{"compound": "FeK4Te3", "space_group": "P1", "method": "DFT (r2SCAN)", "volumetric mass density [g/cm^3]": 3.28, "energy above the lowest-energy combination of other phases [meV per atom]": 6, "cohesive energy [eV/atom]": 2.85, "Fermi-level density of states [per eV per atom]": 0.14}
{"compound": "AsHfIr", "space_group": "Pnma", "method": "DFT (r2SCAN)", "volumetric mass density [g/cm^3]": 15.11, "energy above the lowest-energy combination of other phases [meV per atom]": 131, "cohesive energy [eV/atom]": 6.32, "Fermi-level density of states [per eV per atom]": 0.13}
{"compound": "Ga8Te", "space_group": "I4/mmm", "method": "DFT (r2SCAN)", "volumetric mass density [g/cm^3]": 6.36, "energy above the lowest-energy combination of other phases [meV per atom]": 320, "cohesive energy [eV/atom]": 2.55, "Fermi-level density of states [per eV per atom]": 0.44}
{"compound": "BiS6Sb3", "space_group": "P21/m", "method": "r²SCAN+rVV10", "volumetric mass density [g/cm^3]": 5.10, "energy above the lowest-energy combination of other phases [meV per atom]": 22, "cohesive energy [eV/atom]": 3.27}
{"compound": "C14 Al2Hf", "space_group": "P63/mmc", "method": "DFT (r2SCAN)", "volumetric mass density [g/cm^3]": 7.56, "energy above the lowest-energy combination of other phases [meV per atom]": -52, "cohesive energy [eV/atom]": 5.06, "Fermi-level density of states [per eV per atom]": 0.28, "experiment": "density = 7.532 g/cm³ (X-ray)"}
{"compound": "Hf3N7V4", "space_group": "C2/m", "method": "DFT (r2SCAN)", "volumetric mass density [g/cm^3]": 9.736, "avg. NN distance r_NN [Å]": 2.066, "lattice constant a [Å]": 10.03, "b [Å]": 3.037, "c-axis lattice parameter [Å]": 9.403, "β (conventional cell) [deg]": 93.83}
{"compound": "MgHfAl", "space_group": "C2/m", "system": "no spin", "method": "DFT (r2SCAN)", "volumetric mass density [g/cm^3]": 6.40, "cohesive energy [eV/atom]": 4.17, "Fermi-level density of states [per eV per atom]": 0.46}
{"compound": "BPrPt4", "space_group": "P6/mmm", "method": "DFT (r2SCAN)", "volumetric mass density [g/cm^3]": 15.54, "energy above the lowest-energy combination of other phases [meV per atom]": 2, "Fermi-level density of states [per eV per atom]": 0.28}
{"compound": "ZrGe2", "space_group": "Cmcm", "method": "DFT (r2SCAN)", "volumetric mass density [g/cm^3]": 7.16, "energy above the lowest-energy combination of other phases [meV per atom]": -44, "Fermi-level density of states [per eV per atom]": 0.26}
{"compound": "pyrochlore Y2Ti2O7", "space_group": "Fd-3m", "method": "r²SCAN+rVV10", "volumetric mass density [g/cm^3]": 5.01, "cohesive energy [eV/atom]": 7.21, "experiment": "density = 5030 kg/m³"}
{"compound": "Cl4Re", "space_group": "Cmmm", "method": "rev-vdW-DF2", "volumetric mass density [g/cm^3]": 4.864, "avg. NN distance r_NN [Å]": 2.338, "lattice constant a [Å]": 7.949, "b [Å]": 8.940, "c-axis lattice parameter [Å]": 3.152, "average of the 6 shortest interatomic distances from the Re site [Å]": 2.367}
{"compound": "Hf3N2Ta", "space_group": "P21/m", "method": "DFT (r2SCAN)", "volumetric mass density [g/cm^3]": 14.01, "energy above the lowest-energy combination of other phases [meV per atom]": 71, "cohesive energy [eV/atom]": 7.37, "Fermi-level density of states [per eV per atom]": 0.42}
{"compound": "Ag3Pt6Rh", "space_group": "P3m1", "method": "DFT (r2SCAN)", "volumetric mass density [g/cm^3]": 16.91, "avg. NN distance r_NN [Å]": 2.761, "lattice constant a [Å]": 2.768, "c-axis lattice parameter [Å]": 23.63, "average of the 12 shortest interatomic distances from the Rh site [Å]": 2.758}
{"compound": "CuHfTaTe5", "space_group": "Cmc21", "method": "r²SCAN+rVV10", "volumetric mass density [g/cm^3]": 7.67, "energy above the lowest-energy combination of other phases [meV per atom]": 35, "cohesive energy [eV/atom]": 4.50, "Fermi-level density of states [per eV per atom]": 0.08}
{"compound": "Cs2Hg3I8", "space_group": "Cm", "method": "r²SCAN+rVV10", "volumetric mass density [g/cm^3]": 5.39, "energy above the lowest-energy combination of other phases [meV per atom]": -2, "cohesive energy [eV/atom]": 1.99, "experiment": "density = 5.14 g/cm³ (single crystal)"}
{"compound": "Ba4Ge2O", "space_group": "P21/m", "method": "DFT (r2SCAN)", "remark": "elastically unstable", "volumetric mass density [g/cm^3]": 4.84}
{"compound": "F7GaPd", "space_group": "C2", "method": "r²SCAN+rVV10", "volumetric mass density [g/cm^3]": 4.95, "energy above the lowest-energy combination of other phases [meV per atom]": 15, "cohesive energy [eV/atom]": 3.59}
{"compound": "Co9Ga8Sb2", "space_group": "P4/mmm", "method": "DFT (r2SCAN)", "volumetric mass density [g/cm^3]": 8.61, "energy above the lowest-energy combination of other phases [meV per atom]": 66, "cohesive energy [eV/atom]": 3.82, "Fermi-level density of states [per eV per atom]": 0.32}
{"compound": "Ca2Al5F19", "space_group": "C2/m", "method": "DFT (r2SCAN)", "volumetric mass density [g/cm^3]": 3.05, "energy above the lowest-energy combination of other phases [meV per atom]": 24, "cohesive energy [eV/atom]": 5.43}
{"compound": "Al3La2Pt4Zn", "space_group": "P-4m2", "method": "DFT (r2SCAN)", "remark": "elastically unstable", "volumetric mass density [g/cm^3]": 10.3}
{"compound": "Fe4Mo3O14", "space_group": "I-42m", "method": "r²SCAN+U", "volumetric mass density [g/cm^3]": 5.24, "energy above the lowest-energy combination of other phases [meV per atom]": 56}
{"compound": "MnGa15Bi8P8", "space_group": "C2", "method": "r²SCAN+rVV10", "volumetric mass density [g/cm^3]": 6.26, "energy above the lowest-energy combination of other phases [meV per atom]": 99, "cohesive energy [eV/atom]": 3.23, "Fermi-level density of states [per eV per atom]": 0.11}
{"compound": "a-Si–Al–Na–O (27.5 at.% Si, 5.3 at.% Al, 2.9 at.% Na and 64.3 at.% O)", "method": "r²SCAN+rVV10", "remark": "a learned potential made the glass", "gravimetric density [g/cm^3]": 2.305, "tensile modulus [GPa]": 63.312, "average cation coordination number": 4.162, "average bond distance [Å]": 1.735, "formation energy E_f [eV/atom]": -2.959}
{"compound": "Ge6V6Y", "space_group": "P6/mmm", "method": "DFT (r2SCAN)", "volumetric mass density [g/cm^3]": 6.92, "energy above the lowest-energy combination of other phases [meV per atom]": 0, "cohesive energy [eV/atom]": 4.73, "Fermi-level density of states [per eV per atom]": 0.28}
{"compound": "MnN2Sr", "space_group": "P21/c", "method": "DFT (r2SCAN)", "volumetric mass density [g/cm^3]": 4.91, "energy above the lowest-energy combination of other phases [meV per atom]": 31, "cohesive energy [eV/atom]": 4.46}
{"compound": "a-Ta–La–Hf–O (11.6 at.% Ta, 11.3 at.% La, 10.3 at.% Hf and 66.7 at.% O)", "method": "r²SCAN+rVV10", "remark": "a learned potential made the glass", "specific mass [g/cm^3]": 7.73}
{"compound": "LaAu6Ga4", "space_group": "P-6m2", "method": "DFT (r2SCAN)", "volumetric mass density [g/cm^3]": 12.92, "energy above the lowest-energy combination of other phases [meV per atom]": 9, "cohesive energy [eV/atom]": 3.69, "Fermi-level density of states [per eV per atom]": 0.35}
{"compound": "Ba4OP", "space_group": "P2/m", "method": "DFT (r2SCAN)", "volumetric mass density [g/cm^3]": 4.010, "avg. NN distance r_NN [Å]": 2.897, "lattice constant a [Å]": 7.444, "b [Å]": 4.308, "c-axis lattice parameter [Å]": 8.011, "β (conventional cell) [deg]": 106.0}
{"compound": "GaIn2N3", "space_group": "P3m1", "method": "DFT (r2SCAN)", "volumetric mass density [g/cm^3]": 6.663, "avg. NN distance r_NN [Å]": 2.047, "lattice constant a [Å]": 3.415, "c-axis lattice parameter [Å]": 8.422, "average of the 4 shortest interatomic distances from the N site [Å]": 2.098}
{"compound": "CdPd2Zn6", "space_group": "P-62m", "method": "DFT (r2SCAN)", "volumetric mass density [g/cm^3]": 8.788, "avg. NN distance r_NN [Å]": 2.628, "lattice constant a [Å]": 7.529, "c-axis lattice parameter [Å]": 2.762, "average of the 11 shortest interatomic distances from the Cd site [Å]": 2.784}
{"compound": "AlGe", "space_group": "Cmcm", "method": "DFT (r2SCAN)", "volumetric mass density [g/cm^3]": 4.21, "cohesive energy [eV/atom]": 3.72, "Fermi-level density of states [per eV per atom]": 0.191}
{"compound": "IrSrTi", "space_group": "P4/nmm", "method": "DFT (r2SCAN)", "volumetric mass density [g/cm^3]": 7.037, "avg. NN distance r_NN [Å]": 2.798, "lattice constant a [Å]": 4.268, "c-axis lattice parameter [Å]": 8.489, "average of the 4 shortest interatomic distances from the Ti site [Å]": 2.523}